First-principles data

- monoclinic BiAsSe₃ in P2₁/m, mobile holes (h⁺): HSE06+SOC S at carrier concentration 1e+18 cm⁻³ and T = 300 K 414 μV K⁻¹, S at carrier concentration 1e+19 cm⁻³ and T = 300 K 224 μV K⁻¹, S at carrier concentration 1e+20 cm⁻³ and T = 300 K 76 μV K⁻¹
- Bi2AsS2 in C2/m, electrons: r²SCAN+SOC (remark: The undoped crystal's own electrons and holes change the coefficient by 10 μV/K or more up to 10¹⁹ per cm³ at 300 K, up to 10²⁰ at 600 K and up to 10²⁰ at 900 K, and the second set's often at heavier doping and lower temperature too. Those values hang on the gap, and on giving electrons and holes the same relaxation time. r2SCAN usually makes a gap too narrow. HSE06 gives these bands a gap of 0.12 eV) S at carrier concentration 1e+18 cm⁻³ and T = 300 K -70 μV K⁻¹, S at carrier concentration 1e+19 cm⁻³ and T = 300 K -197 μV K⁻¹, S at carrier concentration 1e+20 cm⁻³ and T = 300 K -94 μV K⁻¹, S at carrier concentration 1e+21 cm⁻³ and T = 300 K -28 μV K⁻¹
- KPb2Br5 in I4/mcm, electrons: r²SCAN+SOC S at carrier concentration 1e+18 cm⁻³ and T = 300 K -522 μV K⁻¹, S at carrier concentration 1e+19 cm⁻³ and T = 300 K -325 μV K⁻¹, S at carrier concentration 1e+20 cm⁻³ and T = 300 K -139 μV K⁻¹, S at carrier concentration 1e+21 cm⁻³ and T = 300 K -43 μV K⁻¹
- monoclinic ordered Sn₀.₅Ge₀.₅Te in Pm, mobile holes (h⁺): r²SCAN+SOC (remark: The undoped crystal's own electrons and holes change the coefficient by 10 μV/K or more up to 10¹⁸ per cm³ at 300 K, up to 10¹⁹ at 600 K and up to 10¹⁹ at 900 K, and the second set's often at heavier doping and lower temperature too. Those values hang on the gap, and on giving electrons and holes the same relaxation time. r2SCAN usually makes a gap too narrow. HSE06 gives these bands a gap of 0.16 eV) S at carrier concentration 1e+19 cm⁻³ and T = 300 K 114 μV K⁻¹, S at carrier concentration 1e+20 cm⁻³ and T = 300 K 103 μV K⁻¹, S at carrier concentration 1e+21 cm⁻³ and T = 300 K 32 μV K⁻¹